Calculated properties

According to PET-MAD-S 1.6+D3(BJ) (machine-learned potential), Br3 Fr2 I2 Li3 (#12) (remark: doubtful: the cell and its end members may not have kept one structure) has an energy relative to the composition-weighted average of Fr₂Li₃I₅ and Fr₂Li₃Br₅ in their C2/m forms of 3.063 meV per atom.